Calculations on Hg1 Mg1 Se2 (P3m1) with PET-MAD-S 1.6 (machine-learned potential) yield a cell volume V of 112.3 Å³ and a number of formula units Z of 1.
With MACE-MPA-0 (machine-learned potential), we obtain for ordered Hf0.5Zr0.5O2 (Pmmn) a cell volume V (12 atoms) of 138.3 Å³.
Calculations on SbAsN6 (R3) with r2SCAN-L yield a cell volume V (hexagonal axes) of 284.8 Å³ and a number of formula units Z of 3.
Calculations on Mo1 V1 Zr2 (Fm-3m) with TPSS (remark: not the ground state) yield a cell volume V (Z = 4) of 297.8 Å³ and a volume per atom of 18.61 Å³.
With DFT-PBE, we obtain for Ru2 Ti1 W1 (P4/mmm) a cell volume V of 58.82 Å³ and a number of formula units Z of 1.
With DFT-r2SCAN, we obtain for Ba3Tb8CdPd4O20 (P4/n) a cell volume V of 1002 Å³, a number of atoms in the cell of 72 and a volume per atom of 13.92 Å³.
With DFT (LDA), we obtain for Fe1 Pt1 Rh1 V1 (Pmmm) (remark: doubtful) a cell volume V of 50.83 Å³ and a number of atoms in the cell of 4.
Calculations on La1 Pt5 (P6/mmm) with DFT-PBE yield a cell volume V of 114.2 Å³, a number of atoms in the cell of 6 and a volume per atom of 19.03 Å³.
Calculations on Fe2 Ni7 (P-62m) with EAM (force field) yield a cell volume V of 100.5 Å³ and a number of formula units Z of 1.
Calculations on Zn4BeS5 (I-4) with r2SCAN+rVV10 yield a cell volume V (20 atoms) of 364.4 Å³ and a volume per atom of 18.22 Å³.
With r2SCAN+rVV10, we obtain for Cu1 Ir1 Mn1 Ti1 (P42/mmc) (remark: doubtful) a cell volume V (Z = 2) of 108.7 Å³.
Calculations on MgPSe3 (R-3) with PET-OMat-S+D3(BJ) (machine-learned potential) yield a cell volume V (hexagonal axes, Z = 6) of 694.8 Å³.
With DFT-r2SCAN, we obtain for Cs2 Hg1 Sn1 (P1) a cell volume V of 579.5 Å³ and a number of atoms in the cell of 12.
Calculations on ZrCuGe (Pnma) with DFT-r2SCAN yield a cell volume V (Z = 4) of 193.3 Å³.
With DFT-HSE06, we obtain for MoW2B6 (R-3m) a cell volume V (hexagonal axes) of 234.0 Å³, a number of atoms in the cell of 27 and a volume per atom of 8.668 Å³.
Calculations on Al1 Au2 Hf1 (Fm-3m) with r2SCAN+D4 yield a cell volume V (16 atoms) of 281.8 Å³.
Calculations on Ba1 N2 Zr1 (P4/nmm) with DFT-r2SCAN yield a cell volume V of 146.1 Å³, a number of formula units Z of 2 and a volume per atom of 18.26 Å³.
With DFT-r2SCAN, we obtain for Sc2In2Al3N7 (Cm) a cell volume V (28 atoms) of 295.8 Å³.
Calculations on BaAg2C2O6 (P-3) with r2SCAN+rVV10 yield a cell volume V of 164.5 Å³ and a number of atoms in the cell of 11.
Calculations on Au1 Bi1 Ce1 Sb1 (Pmm2) with MACE-MPA-0 (machine-learned potential) yield a cell volume V (Z = 2) of 209.1 Å³.
Calculations on Cr3 S8 Tl1 V2 (Cm) with DFT-r2SCAN yield a cell volume V of 518.3 Å³, a number of atoms in the cell of 28 and a volume per atom of 18.51 Å³.
With DFT-HSE06, we obtain for Ac2MgGeO6 (Cmc21) a cell volume V of 613.2 Å³, a number of formula units Z of 4 and a volume per atom of 15.33 Å³.
Calculations on Ga1 La3 Zn2 (P4/mmm) with DFT-r2SCAN yield a cell volume V (Z = 1) of 159.7 Å³ and a volume per atom of 26.62 Å³.
With SevenNet-0 (machine-learned potential), we obtain for Hf1 O4 Sn1 (R-3m) a cell volume V (hexagonal axes, 18 atoms) of 201.9 Å³.
Calculations on N4 Ru1 Ti1 Zr2 (P21/m) with PET-OMAD-S (machine-learned potential) yield a cell volume V of 168.0 Å³, a number of formula units Z of 2 and a volume per atom of 10.50 Å³.
Calculations on SrGa2 (P6/mmm) with DFT-PBEsol yield a cell volume V of 74.99 Å³ and a number of atoms in the cell of 3.
With r2SCAN+SOC, we obtain for Mo3 Nb1 Ta2 (Amm2) a cell volume V of 200.1 Å³ and a number of formula units Z of 2.
Calculations on SrCdO2 (P4/mmm) with DFT (LDA) yield a cell volume V of 59.44 Å³ and a number of formula units Z of 1.
Calculations on C1 Ti1 V1 (P4/nmm) with SOGGA yield a cell volume V (6 atoms) of 67.91 Å³.
With WC, we obtain for ordered Ba0.5Ca0.5TiO3 (Amm2) a cell volume V (20 atoms) of 247.6 Å³ and a volume per atom of 12.38 Å³.
Calculations on Ca1 Ra2 Si1 (P4/nmm) with DFT-r2SCAN yield a cell volume V (8 atoms) of 351.9 Å³.
Calculations on In1 Pa1 Te4 Tl2 (P2/m) with r2SCAN+rVV10 yield a cell volume V (Z = 1) of 274.0 Å³.